DFT results

## tetragonal K8SrPo6 (I-42m, tetragonal)
r²SCAN+rVV10 results
unit cell volume (30 atoms): 1206 Å³

## Ti2GaSb3 (P-4m2)
PET-OMAD-S (machine-learned potential) results
unit cell volume: 118.5 Å³
number of formula units Z: 1
volume per atom: 19.74 Å³

## tetragonal Ti2CuAl2 (I4mm, tetragonal)
EAM (force field) results
remark: doubtful: it relaxed to a cell whose proportions differ from the given one's by over 8%
unit cell volume: 162.8 Å³
number of formula units Z: 2

## tetragonal Ba2InO3Cl (P4/nmm, tetragonal)
r²SCAN+rVV10 results
unit cell volume (Z = 2): 266.3 Å³